Compound, Symmetry, System, Functional, Remark, Result, lab value
ZrSnSe4, Imm2, -, r2SCAN meta-GGA, -, powder SHG coefficient 60.6 pm/V; largest second-harmonic generation d coefficient for all-parallel polarisations 102 pm/V; Miller coefficient 0.091 pm/V, -
monoclinic LiAc(CN2)2, "P21/m, no. 11", -, r2SCAN shifted to the HSE06 gap, -, refractive index extrapolated to infinite wavelength 1.97; electronic part of the relative permittivity (εel) 3.88; n(589 nm) 2.02; birefringence in the long-wavelength limit 0.404; birefringence at a wavelength of 589 nm 0.444; constringence 30, -
tetragonal ordered Sn0.0625Ge0.125Si0.8125, "P-42m, no. 111", -, DFT (PBEsol), -, lowest zone-center optical phonon frequency (negative if imaginary) 79.09 1/cm, -
hexagonal ordered B2Se1.5S1.5, "P-62c, no. 190", -, optB86b-vdW, -, interlayer sliding barrier 1.46 meV/Å²; interlayer sliding barrier (at the harder gap if there are two) 1.46 meV/Å², -
tetragonal intermetallic Y5Ga2Bi, "I4/mcm, no. 140", -, r2SCAN meta-GGA, -, Bi quadrupolar coupling magnitude 117 MHz; maximum bismuth nuclear quadrupole resonance (NQR) frequency 19.4 MHz, -
C12H16O6, P-1, -, r2SCAN+rVV10, -, ΔE(VB1–VB2) 0.01 eV, -
MgZnO2, R3m, +1.2% biaxial strain in the (10-10) plane, GW (G0W0 from r2SCAN), -, calculated band gap 3.61 eV, "Mg0.5Zn0.5O (alloy): band gap 4.5 eV (film, metastable solid solution)"
monoclinic intermetallic Y2AuGa3, "Cm, no. 8", -, r2SCAN meta-GGA, -, bulk modulus −V(∂P/∂V) 86.8 GPa, -
triclinic C7H24NNaO5S2, "P-1, no. 2", -, r2SCAN+rVV10 shifted to the HSE06 gap, -, refractive index extrapolated to infinite wavelength 1.64; electronic part of the relative permittivity (εel) 2.70; n(589 nm) 1.67; birefringence in the long-wavelength limit 0.126; birefringence at a wavelength of 589 nm 0.150; constringence 28, -
monoclinic Zr5CS5, "C2/m, no. 12", -, r2SCAN meta-GGA, "metallic, and in good metals electrons carry most of the heat", Pugh ratio (K/G) 1.53; longitudinal speed of sound 6.20 km s⁻¹; transverse wave speed cT 3.66 km s⁻¹; Debye velocity 4.06 km s⁻¹; Debye temperature 458 K; minimal lattice thermal conductivity (k_min) 1.1 W/mK, -
VPdAu, Imm2, (001) surface, r2SCAN meta-GGA, -, surface energy per unit area 1.65 J/m2, -
orthorhombic Pd4Sb (palladium antimonide), "Cmmm, no. 65", -, r2SCAN meta-GGA, -, N(EF) including spin-orbit coupling 0.45 per eV per atom, -
TiNb, P4/nmm, -, r2SCAN meta-GGA, -, real part of the relative permittivity at 633 nm -5.7; imaginary part of the dielectric constant at a wavelength of 633 nm 15, -
trigonal La3Zn3Ge2SbO14, "P321, no. 150", -, r2SCAN meta-GGA, -, n-type DOS effective mass 0.47 m_e; effective density of states in the conduction band at room temperature 8e+18 per cm³; energy of the next conduction band above the lowest one 1.29 eV; hole effective mass 5.7 m_e; effective hole mass for density of states calculations 8.0 m_e; NV (300 K) 5.7e+20 per cm³, -
monoclinic CaLaF5 (calcium lanthanum fluoride), "C2/c, no. 15", -, r2SCAN shifted to the HSE06 gap, -, refractive index extrapolated to infinite wavelength 1.54; electronic part of the relative permittivity (εel) 2.39; n(589 nm) 1.55; birefringence in the long-wavelength limit 0.034; birefringence at a wavelength of 589 nm 0.035; constringence 90, -
monoclinic CsRbCdBe2O4, "Cm, no. 8", -, HSE06 hybrid DFT, -, calculated band gap 3.94 eV, -
Cu5Ga, Cmmm, -, DFT (PBEsol), -, lowest zone-center optical phonon frequency (negative if imaginary) 144.7 1/cm, -
hexagonal AlB2As3, "P63mc, no. 186", using the AlB2P3 cell parameters, r2SCAN+D4, -, calculated band gap 0.00 eV, -
rhombohedral intermetallic Fe3Cu4, "R3, no. 146", biaxially strained by +4.5% in the (10-10) plane, PBEsol+DMFT, -, long-time d-shell moment in the paramagnet (maximum over sites) 2.202 μ_B; maximum instantaneous local moment of a d shell 2.551 μ_B, -
trigonal Cs3IBr2, "P-3m1, no. 164", -, r2SCAN+SOC, -, SOC-corrected r2SCAN band gap 4.22 eV, -
rhombohedral RbNdS2(0001)/wurtzite-stannite copper zinc silicon sulfide (010), -, -, r2SCAN+rVV10 with HSE06 band edges, 4f levels left out, valence band discontinuity ΔEv (positive if higher in the film) 2.43 eV; conduction band discontinuity ΔEc (positive if higher in the film) 2.81 eV, -
monoclinic KOsOF4, "C2/m, no. 12", -, r2SCAN shifted to the HSE06 gap, -, "calculated absorption onset relative to the band gap 0.06 eV; threshold energy for direct absorption of 10 per micrometer 2.72 eV; linear absorption coefficient (direct transitions, 589 nm) 0.00 per μm; photovoltaic efficiency limit of a 0.5 μm film from direct optical transitions 10.5 %", -
orthorhombic SrAuScSe3 (strontium gold scandium selenide), "Cmcm, no. 63", -, r2SCAN+SOC, -, VB spin splitting 0.00 meV; spin-splitting parameter α of the valence band 0.00 eV Å; CB spin splitting 0.00 meV; spin-splitting parameter α of the conduction band 0.00 eV Å, -
Mg3WO6, R-3, "C on O's site, site 18f at 0.02 0.19 0.89", r2SCAN with HSE06 band edges, further charges may be stable, (+4/+1) thermodynamic transition level above the valence band edge 2.91 eV; (+4/+1) thermodynamic transition level below the conduction band edge 1.89 eV; (+1/−2) thermodynamic transition level above the valence band edge 3.38 eV; (+1/−2) thermodynamic transition level below the conduction band edge 1.43 eV, -
rhombohedral Cs8SI3Cl3, "R-3m, no. 166", -, r2SCAN+rVV10, -, average Bader volume of Cs 41.3 Å³; average Bader volume of S 44.0 Å³; average Bader volume of I 62.4 Å³; average Bader volume of Cl 40.7 Å³, -
KCu2Au3, P6/mmm, (20-21) surface, r2SCAN+rVV10, -, surface energy per unit area 1.03 J/m2, -
monoclinic Sr2CaSnS4 (strontium calcium tin sulfide), "P2/m, no. 10", -, r2SCAN+rVV10, -, stiffness matrix element C46 15.2 GPa, -
hexagonal CaSb (calcium antimonide), "P63/mmc, no. 194", -, r2SCAN meta-GGA, -, rigidity modulus 23.4 GPa; E-modulus 58.3 GPa, -
NaYMgWO6, P21, -, r2SCAN meta-GGA, -, static εr 15.8, -
orthorhombic intermetallic YMg4Al2, "Cmmm, no. 65", -, r2SCAN meta-GGA, -, incompressibility 51 GPa, -
tetragonal SrAu2S2 (strontium gold sulfide), "I41/amd, no. 141", "Au_{Sr}, under the most favorable growth conditions for the defect", r2SCAN+rVV10 with HSE06 band edges, -, ΔEf(q = +1) with the Fermi energy at the VBM 0.86 eV; ΔEf(q = 0) with the Fermi energy at the VBM 1.81 eV; ΔEf(q = -1) with the Fermi energy at the VBM 2.05 eV; ΔEf(q = -2) with the Fermi energy at the VBM 4.43 eV; ΔEf(q = -3) with the Fermi energy at the VBM 7.09 eV, -
Pt3Cu3Ga2, Pmmm, -, r2SCAN meta-GGA, -, ΔHf -0.42 eV per atom, -